Q: What does GGA-PBEsol give for MnGeP2 (space group I-42d)?
A: The formation energy is -0.02 eV per atom.

Q: What does GGA-PBEsol give for AgZn2Al (space group Pmmn)?
A: The bulk modulus is 98 GPa.